DFT results

r²SCAN's bands fitted to HSE06's (with spin-orbit coupling) run on InGeSe₃ (P3̄1m, no. 162), temperature: 600, bands: hse06, doping: 19 finished: E_g used (HSE06+SOC, < 0 for band overlap) = 1.38 eV